DFT results

Task: estimate the PBEsol result for tarapacaite (K2CrO4).
Answer: conventional cell volume 460.9 Å³, number of atoms in the cell 28 and volume per atom 16.46 Å³

Task: estimate the r2SCAN+U result for CuMnAu2O6 (space group C2/c, #15).
Answer: unit-cell volume (Z = 4) 461.2 Å³

Q: What does r2SCAN give for YLuCl2F4 (space group I4/mmm, #139)?
A: The volume of the conventional unit cell (16 atoms) is 387.2 Å³.

Q: What does PBEsol give for AlMo5 (space group Cmmm)?
A: The conventional cell volume (Z = 2) is 182.0 Å³.

Q: What does PBE give for BaLaBi (space group I4/mmm)?
A: The cell volume is 484.8 Å³ and the number of formula units Z is 4.

Task: estimate the r2SCAN result for Ni3Pd4 (space group R-3m, #166).
Answer: unit cell volume (hexagonal axes) 282.2 Å³, number of formula units Z 3 and volume per atom 13.44 Å³

Task: estimate the HSEsol result for Ge2Si3 (space group R3m, #160).
Answer: volume of the unit cell (hexagonal axes) 622.0 Å³, number of formula units Z 6 and volume per atom 20.73 Å³

Task: estimate the r2SCAN result for MgLaAgSiGe (space group C2221, #20).
Answer: volume of the unit cell 418.9 Å³, number of formula units Z 4 and volume per atom 20.95 Å³